{"formula": "Co1 Fe1 Se4", "sg": "P21/c, monoclinic", "case": "double counting: fixed, kelvin: 600", "xc": "PBEsol+DMFT at 600 K with a fixed double counting", "magnetic ions' share of the states at the poorer edge of the gap by DMFT, taken as 0 if there is no gap or a wide band sets it [%]": 0.0, "electronic heat capacity coefficient by DMFT [mJ/(mol K²)]": 27.6}
{"formula": "F1 Li2 Nb1 O2", "sg": "P63/mmc, hexagonal", "xc": "r2SCAN, quasi-harmonic to first order, at constant pressure", "heat capacity at constant pressure at 300 K by r2SCAN [J/(mol K)]": 118.8}
{"formula": "ScH2(BH4)", "sg": "Pban", "xc": "r2SCAN+D4, harmonic", "ratio of the lowest phonon gap's upper edge to its lower (1 if there is no gap) by r2SCAN": 1.34, "zero-point energy by r2SCAN [meV per atom]": 191.6, "vibrational entropy at 298 K by r2SCAN [J/(mol K)]": 62.4, "harmonic heat capacity at 298 K by r2SCAN [J/(mol K)]": 75.2}
{"formula": "As1 In4 Sb3", "sg": "P-43m, cubic", "xc": "PBEsol", "mean linear thermal expansion coefficient at 300 K [10⁻⁶/K]": 5.352, "mean Grüneisen parameter at 300 K": 0.599, "heat capacity at constant pressure at 300 K [J/(mol K)]": 193.36, "entropy at 298.15 K [J/(mol K)]": 346.00}